{"formula": "K₄FeNp₃O₁₂", "sg": "#229", "xc": "DFT (r2SCAN)", "magnetic moment [μB per atom]": 0.00}
{"formula": "Mg₃Pd₁₂In", "sg": "#123", "xc": "DFT (r2SCAN)", "density of states at the Fermi level [per eV per atom]": 0.85}
{"formula": "In2GaAlSiTe4", "sg": "P1", "xc": "DFT (r2SCAN)", "ΔHf [eV atom⁻¹]": -0.38}
{"formula": "NdHI₂", "sg": "#194", "xc": "r2SCAN+D3(BJ)", "V/N [A^3/atom]": 28.4}
{"formula": "Sr₂YZrO₆", "sg": "#14", "xc": "DFT (r2SCAN)", "remark": "may be too low, without LO-TO splitting", "maximum phonon frequency [cm^-1]": 700}
{"formula": "SrSiF", "sg": "R-3m", "xc": "r2SCAN with spin–orbit coupling", "spin splitting of the valence band [meV]": 0.00, "spin-splitting parameter α of the valence band [eV Å]": 0.00, "conduction-band spin splitting Δc [meV]": 0.00, "spin-splitting parameter α of the conduction band [eV Å]": 0.00}
{"formula": "YPSe₃S", "sg": "#2", "case": "N at the Se position, 2i site at (0.12, 0.53, 0.77), under the growth conditions most favorable for the defect", "xc": "r2SCAN+rVV10 with HSE06 band edges", "defect formation enthalpy with the Fermi energy at midgap [eV]": 1.37}
{"formula": "Ag₆AuF₁₂", "sg": "#2", "xc": "DFT (r2SCAN)", "11 component of the elastic stiffness tensor in Voigt notation [GPa]": 79.1, "12 component of the elastic stiffness tensor in Voigt notation [GPa]": 39.2, "13 component of the elastic stiffness tensor in Voigt notation [GPa]": 47.5, "22 component of the elastic stiffness tensor in Voigt notation [GPa]": 49.2, "23 component of the elastic stiffness tensor in Voigt notation [GPa]": 36.5, "33 component of the elastic stiffness tensor in Voigt notation [GPa]": 68.1}
{"formula": "Ba3CrTa2O9", "sg": "C2/m", "xc": "r2SCAN+U", "unsigned on-site spin magnetic moment (Cr, w/ SOC) [μ_B]": 3.08}
{"formula": "Cs3Pb2CdCl9", "sg": "P-3m1", "xc": "r2SCAN+rVV10", "calculated min. direct gap (incl. SOC) [eV]": 2.84}
{"formula": "Mg2NbPb", "sg": "C2/m", "xc": "DFT (r2SCAN)", "density of electronic states g(E) within roughly 0.4 eV on either side of the Fermi level [states/eV per atom]": 0.584, "maximum zone-centre vibrational frequency of the computational cell [cm^-1]": 290.6}
{"formula": "EuV2O6", "sg": "C2/m", "xc": "DFT (r2SCAN)", "bulk/shear modulus ratio": 1.12, "longitudinal sound velocity [km s⁻¹]": 4.10, "transverse speed of sound [km s⁻¹]": 2.62, "Debye sound velocity vD [km s⁻¹]": 2.88, "Debye temperature [K]": 349, "κ_min [W/(m·K)]": 0.86}